TiSiO4 [I-4m2]
functional: PET-OMat-S (machine-learned potential)
cell volume per atom: 10.3 Å^3/atom

Sr4Ta2O9 [P321]
functional: DFT-HSE06
theoretical smallest direct gap: 5.68 eV

CoMn2O5(OH) [Pmn21]
functional: r²SCAN+rVV10
cell volume per atom: 8.2 Å^3/atom

Na4Zn3Ni9O16 [P2/m]
functional: DFT-r2SCAN
D_calc: 5.91 g/cm3
energy above the convex hull of competing phases: 41 meV atom⁻¹
cohesive energy Ec: 4.33 eV atom⁻¹
Fermi-level density of states: 0.04 per eV per atom